DFT results

- monoclinic boron carbide (B4C) (Cm): r2SCAN+rVV10 magnetization M 0.00 μ_B/atom
- cubic TbNaCs2F6 (Fm-3m): r²SCAN formation enthalpy -3.60 eV/atom
- hexagonal AlTi2O (P63/mmc): PBEsol lowest zone-center optical phonon frequency (negative if imaginary) 109.5 cm-1, ρph(300 K) in the ab plane 64.28 micro-ohm cm, phonon-limited electrical resistivity ρc at 300 K 157.6 micro-ohm cm, dimensionless electron–phonon coupling λel-ph 0.657, 300 K electron mean free path 2.552 nm
- Au4AgSn3 (Pmm2): r²SCAN volume 22.2 A^3/atom
- lammerite-β (Cu3(AsO4)2) (P21/c): r²SCAN hole effective mass along [010] 4.0 m_e, c-axis hole mass mh,c 4.4 m_e
- trigonal Ac2O2Se (P-3m1), at 300 K: r²SCAN κL 9.8 W/m-K, κL (isotopically pure) 9.9 W/m-K, phonon thermal conductivity for a grain size of 100 nm 5.8 W/m-K, lattice contribution to the thermal diffusivity 6.0 mm²/s, CV/V 1.63 MJ/(m³ K), mode-heat-capacity-weighted average anharmonic linewidth as a percentage of frequency 1.2
- orthorhombic Pd4Si (Cmmm): r²SCAN (remark: +0.67 eV and +0.20 eV on other faces) DFT-r2SCAN adsorption energy of atomic oxygen 1.27 eV
- trigonal Cu2Lu3LiS6 (P31m): HSE06 with spin-orbit coupling calculated energy gap 2.69 eV
- Bi5S7 (C2/m): r2SCAN+rVV10 volume 25.7 A^3/atom
- AgCoSe4 (P2/m): r²SCAN nearest-neighbour bond length d(Co–Se) 2.37 Å, nearest-neighbour bond length d(Ag–Se) 2.54 Å
- SrS(100) [Fm-3m]/Ba2In2O5(100) [Ima2] stack: r2SCAN+rVV10 shortest interfacial contact distance 2.29 Å
- tetragonal Zn2PtTa (P4mm): HSE06 (remark: doubtful: it includes the strain energy of another functional's geometry) formation enthalpy -0.40 eV/atom